Ta3Au2C2 [R-3m] by r2SCAN meta-GGA => unit-cell volume (hexagonal axes, Z = 3) 299.9 Å³
1212-phase TlBa2CaCu2O7 by r2SCAN+rVV10 => unit-cell volume (Z = 1) 181.0 Å³
PtCo2NiGe2 [Pmm2] by HSE06 hybrid DFT (remark: doubtful: the cell isn't fully relaxed) => unit-cell volume 81.54 Å³, number of atoms in the cell 6
NaInSe2 [R-3m] by optB88-vdW => unit-cell volume (hexagonal axes) 294.2 Å³, number of atoms in the cell 12
CaIrRuGe2 [I-4m2] by HISS => unit-cell volume (10 atoms) 177.3 Å³, volume per atom 17.73 Å³
TaVCrRu [P4mm] by BEEF-vdW => unit-cell volume 57.01 Å³, number of atoms in the cell 4
CuAlTe2 [Ama2] by r2SCAN meta-GGA => unit-cell volume 878.5 Å³, number of formula units Z 8, volume per atom 27.45 Å³
Ta5Cr4Mo [P4/mmm] by GGA-PBEsol => unit-cell volume (Z = 1) 147.7 Å³
In2PN [P-4m2] by PET-MAD-S 1.6 (machine-learned potential) => unit-cell volume 80.65 Å³, number of atoms in the cell 4
TaRuNiSi3 [Cm] by GGA-PBEsol => unit-cell volume (12 atoms) 179.3 Å³
LaIrNiAs2 [P3_221] by GGA-PBE => unit-cell volume 299.7 Å³, number of atoms in the cell 15, volume per atom 19.98 Å³
NaAuO [Cmme] by GGA-PBEsol => unit-cell volume 221.8 Å³, number of formula units Z 4, volume per atom 18.48 Å³
ArK2Te [Fm-3m] by r2SCAN+rVV10 => unit-cell volume 562.6 Å³, number of atoms in the cell 16
Ba2HfZrS3O3 [Cmmm] by SevenNet-0 (machine-learned potential) => unit-cell volume (Z = 2) 407.9 Å³
Ba2NI [R-3m] by r2SCAN+rVV10 => unit-cell volume (hexagonal axes) 375.4 Å³, number of atoms in the cell 12, volume per atom 31.28 Å³
TaMoIrRh [Pmmm] by HSE12 => unit-cell volume (Z = 1) 59.74 Å³, volume per atom 14.94 Å³
cubic silicon nitride by GGA-PBEsol => unit-cell volume 464.3 Å³, number of formula units Z 8, volume per atom 8.292 Å³
YLu3Cu4C4 [Fmm2] by SevenNet-l3i5 (machine-learned potential) => unit-cell volume (48 atoms) 743.7 Å³, volume per atom 15.49 Å³
SrPb3S4 [Pm-3m] by DFT-LDA => unit-cell volume (Z = 1) 200.6 Å³
GaAl5P5N [P3m1] by MS1 => unit-cell volume 227.0 Å³, number of formula units Z 1
Si5C4Ge [Imm2] by r2SCAN meta-GGA => unit-cell volume 238.4 Å³, number of atoms in the cell 20, volume per atom 11.92 Å³
AgAlS2 [P3m1] by r2SCAN meta-GGA => unit-cell volume (Z = 1) 73.44 Å³
KNaAs3 [Fmmm] by r2SCAN+rVV10 => unit-cell volume 1078 Å³, number of formula units Z 8
Sc8ZnCuSe2S4 [C2/m] by MACE-MPA-0 (machine-learned potential) => unit-cell volume 599.2 Å³, number of atoms in the cell 32, volume per atom 18.73 Å³
Co21Ni2Pt [Immm] by r2SCAN meta-GGA => unit-cell volume 528.8 Å³, number of formula units Z 2, volume per atom 11.02 Å³
Ga4BAs2Sb3 [R3m] by GGA-PBEsol => unit-cell volume (hexagonal axes, 30 atoms) 739.8 Å³
Ca2AuInO4 [P4/mmm] by GGA-PBE => unit-cell volume 117.7 Å³, number of formula units Z 1
NbRuPdCu [Pmmm] by TM => unit-cell volume (4 atoms) 56.66 Å³
ThP2 [Pnma] by PET-OMat-S (machine-learned potential) => unit-cell volume (12 atoms) 260.6 Å³
KMoOsO6 [P-31c] by r2SCAN meta-GGA => unit-cell volume (Z = 2) 278.1 Å³
Sr3BaO4 [Pm-3m] by rigid-ion Morse (force field) => unit-cell volume 144.4 Å³, number of atoms in the cell 8
YBiV2O8 [I-4m2] by r2SCAN meta-GGA => unit-cell volume (24 atoms) 331.4 Å³